Computed values

When Cd(IO3)2 (No. 43) is calculated with r2SCAN+rVV10, the cell volume V is 1063 Å³ and the number of formula units Z is 8. When Ni4Zn3Ge (No. 69) is calculated with DFT-PBEsol, the cell volume V (Z = 4) is 372.9 Å³. When PbPtCl6 (No. 166) is calculated with SevenNet-l3i5 (machine-learned potential) (remark: doubtful: it relaxed to a cell whose proportions differ from the given one's by over 8%), the cell volume V (hexagonal axes) is 762.0 Å³ and the number of formula units Z is 3. We ran Vashishta (force field) on orthorhombic tridymite (SiO2) (No. 20) and found that its cell volume V is 344.8 Å³ and its number of atoms in the cell is 24. We ran r2SCAN+rVV10 on BiSeI (No. 59) and found that its cell volume V is 215.5 Å³ and its number of formula units Z is 2. When V6Sn2O (No. 164) is calculated with DFT (r2SCAN), the cell volume V (Z = 1) is 125.9 Å³ and the volume per atom is 13.99 Å³. When BaSr3In4 (P4/mmm) is calculated with DFT (r2SCAN), the cell volume V (8 atoms) is 278.3 Å³ and the volume per atom is 34.79 Å³. When IrPtGeSi (No. 31) is calculated with DFT (r2SCAN), the cell volume V is 122.0 Å³ and the number of formula units Z is 2. When WMoSe4 (No. 187) is calculated with DFT (LDA), the cell volume V is 117.4 Å³ and the number of formula units Z is 1. We ran DFT (r2SCAN) on Zr2ZnAs (No. 38) and found that its cell volume V is 148.8 Å³ and its number of atoms in the cell is 8. When Rh2As2SeS (P21) is calculated with hybrid DFT (HSE06), the cell volume V (12 atoms) is 200.7 Å³ and the volume per atom is 16.72 Å³. When zinc-blende GaSb (F-43m) is calculated with DFT-PBE, the cell volume V is 240.1 Å³ and the number of atoms in the cell is 8. When GaS (No. 166) is calculated with PBE+D4, the cell volume V (hexagonal axes) is 253.9 Å³, the number of formula units Z is 6 and the volume per atom is 21.16 Å³. We ran DFT (r2SCAN) on BaPb2GaO4F (No. 140) and found that its cell volume V (Z = 4) is 563.3 Å³. When ScTeBr (No. 59) is calculated with r2SCAN+D4, the cell volume V (6 atoms) is 184.0 Å³. We ran DFT-PBEsol on In2BSb3 (No. 119) and found that its cell volume V (12 atoms) is 340.7 Å³ and its volume per atom is 28.39 Å³. When Ir2RhS8 (No. 2) is calculated with DFT (r2SCAN), the cell volume V is 183.9 Å³ and the number of formula units Z is 1. When Ba2FeO4 (No. 139) is calculated with DFT (r2SCAN), the cell volume V (Z = 2) is 208.7 Å³. When YAu6In2 (No. 12) is calculated with DFT (r2SCAN), the cell volume V is 353.5 Å³ and the number of formula units Z is 2. When CoCuAl (No. 69) is calculated with DFT-PBEsol, the cell volume V is 297.4 Å³ and the number of formula units Z is 8. We ran DFT (r2SCAN) on Er2ZnGe3 (No. 69) and found that its cell volume V is 960.0 Å³ and its number of formula units Z is 8. We ran DFT (r2SCAN) on Y3Rh2Cu2Zn4 (No. 71) and found that its cell volume V is 391.4 Å³ and its number of formula units Z is 2. We ran DFT-PBEsol on ScW3B4 (No. 38) and found that its cell volume V is 168.6 Å³, its number of atoms in the cell is 16 and its volume per atom is 10.54 Å³. We ran DFT (r2SCAN) on AgGaTe2 (No. 14) and found that its cell volume V (Z = 4) is 481.0 Å³.